First-principles data

Calculations on Ag2CuIn (Pmm2) with GGA-PBEsol (remark: without LO-TO splitting) yield a maximum zone-center phonon frequency (no LO-TO splitting) of 170 cm-1.
With r²SCAN, we obtain for Sc2AgZn (Pmma) (+1% biaxial strain parallel to (001)) a density of states within about 0.2 eV of the Fermi energy of 0.725 states/eV per atom, a strain energy of 1.927 meV/atom and an average in-plane normal stress (+ tensile, − compressive) of 1.583 GPa.
With r²SCAN, we obtain for PdCuZn2 (Pmmn) a width of the photon-energy range with hyperbolic dispersion of 0.00 eV and a mean interband ε″ (800–2500 nm) of 17.
With r²SCAN, we obtain for Sc6Cu2Ga (Immm) an electronic density of states at the Fermi level N(E_F) of 0.83 per eV per atom.
Calculations on trigonal Pr2O3(0001) on top of rhombohedral Bi2Te3(0001) with r²SCAN+rVV10 yield an ideal work of separation of 0.30 J m⁻², a shortest nearest-neighbor distance across the interface of 3.23 Å and an interface dipole (ID) of -0.02 eV.
With HSE, we obtain for the (100) surface of KClO3 (Pnma) (ending in 2 O over K, from the bulk band edges) a surface ionization potential (IP) of 7.6 eV.
Calculations on C3H4CuN3S (P2_1/c) with r²SCAN+rVV10 yield an unsigned quadrupole coupling constant (QCC) of S of 35.7 MHz and a highest S NQR frequency of 18.0 MHz.
With WC, we obtain for the (100) surface of Cs2RhF4Cl2 (I4/mmm) (3.5 Å film) a surface ionization potential (IP) of 5.5 eV.